r2SCAN+rVV10 run on InTe3 [Cmcm] finished: interlayer spacing in the crystal = 12.81 Å, minimum interatomic separation between neighbouring layers = 4.06 Å
r2SCAN+rVV10 run on LiSO3Cl [C2/m] finished: interlayer spacing in the crystal = 5.83 Å, minimum interatomic separation between neighbouring layers = 3.32 Å